C substituting for Ge or Si at the NiSi0.5Ge0.5(10-1)/Si0.5Ge0.5(111) interface, 1.88 × 10¹⁴ atoms per square centimeter; r2SCAN meta-GGA (remark: another sort of site lies lower; a nearly equal site gives another shift; an idealized interface; this method failed its lab check); relative energy when substituting for Ge in the first NiSi0.5Ge0.5 atomic layer (main interface site = 0) 0.10 eV; relative energy when substituting for Si in the first NiSi0.5Ge0.5 atomic layer (main interface site = 0) 0.00 eV; dopant energy on the Ni sublattice deep inside NiSi0.5Ge0.5, relative to the primary interface site 0.82 eV; dopant energy on the Si sublattice deep inside NiSi0.5Ge0.5, relative to the primary interface site 1.52 eV; dopant energy on the Ge sublattice deep inside NiSi0.5Ge0.5, relative to the primary interface site 1.57 eV
Pt substituting for Ni at the NiGe(101)/Ge(111) interface, 1.79 × 10¹⁴ atoms per square centimeter; r2SCAN meta-GGA (remark: an idealized interface; this method failed its lab check); energy difference ΔE for Ge-site substitution in bulk-like Ge, measured from the main interface site 1.60 eV; energy change on moving the impurity from the main interface site to the Ni site in the second atomic layer of NiGe 0.00 eV; dopant energy on the Ni sublattice deep inside NiGe, relative to the primary interface site 0.28 eV
Bi_As at the In0.5Al0.5As/In0.5Ga0.5As(001) interface, 1.44 × 10¹⁴ atoms per square centimeter; r2SCAN meta-GGA; dopant energy on the As sublattice deep inside In0.5Ga0.5As, relative to the primary interface site -0.01 eV; E(As site, 7th In0.5Ga0.5As atomic layer) − E(main interface site) -0.01 eV; relative energy ΔE at the substitutional As site in the third atomic layer of In0.5Ga0.5As (main interface site taken as zero) 0.00 eV; relative energy when substituting for As in the first In0.5Ga0.5As atomic layer (main interface site = 0) 0.09 eV; energy change on moving the impurity from the main interface site to the As site in the second atomic layer of In0.5Al0.5As 0.18 eV; dopant energy on the As sublattice deep inside In0.5Al0.5As, relative to the primary interface site 0.18 eV
Tl substituting for Ge at the interface between GaAs and the Ge(110) substrate, 1.46 × 10¹⁴ atoms per square centimeter; HSE06 hybrid DFT; energy difference ΔE for Ge-site substitution in bulk-like Ge, measured from the main interface site 0.13 eV; substitutional impurity energy in the second atomic plane of germanium, referenced to the principal interface site 0.10 eV; energy on the substitutional site in the first atomic layer of Ge relative to the main interface site 0.00 eV
Al in place of Si at the interface of Pt2Si(001) on Si(001), 1.69×10¹⁴ per cm²; r2SCAN meta-GGA (remark: the contact is strongly strained; an idealized interface; this method failed its lab check); energy difference ΔE for Si-site substitution in bulk-like Si, measured from the main interface site 1.29 eV; substitutional impurity energy in the seventh atomic plane of silicon, referenced to the principal interface site 1.20 eV; relative energy (Si site in the 3rd Si atomic layer vs. main interface site) 0.84 eV; substitutional impurity energy in the second atomic plane of silicon, referenced to the principal interface site 0.93 eV; energy on the substitutional site in the first atomic layer of Si relative to the main interface site 0.73 eV; relative energy when substituting for Si in the first Pt2Si atomic layer (main interface site = 0) 0.00 eV
Si(110)/NiSi2(110) heterointerface with As atoms occupying Si sites, 1.59 × 10¹⁴ atoms per square centimeter; HSE06 hybrid DFT (remark: a nearly equal site gives another shift; an idealized interface; the same calculation in r2SCAN failed its lab check); energy difference ΔE for Si-site substitution in bulk-like Si, measured from the main interface site 0.61 eV; relative energy (Si site in the 3rd Si atomic layer vs. main interface site) 0.33 eV; substitutional impurity energy in the second atomic plane of silicon, referenced to the principal interface site 0.00 eV; energy on the substitutional site in the first atomic layer of Si relative to the main interface site 0.06 eV; dopant energy on the Si sublattice deep inside NiSi2, relative to the primary interface site 0.76 eV
Cd in place of Ga or In at the interface of In0.5Ga0.5As on InP(001), 1.43×10¹⁴ per cm²; r2SCAN meta-GGA; dopant energy on the In sublattice deep inside In0.5Ga0.5As, relative to the primary interface site 0.03 eV; dopant energy on the Ga sublattice deep inside In0.5Ga0.5As, relative to the primary interface site -0.08 eV
interfacial tin impurity on germanium lattice sites, NiGe(212) on Ge(001), 1.55 × 10¹⁴ atoms per square centimeter; r2SCAN meta-GGA (remark: the contact is strongly strained; an idealized interface; this method failed its lab check); dopant energy on the Ge sublattice deep inside NiGe, relative to the primary interface site 0.44 eV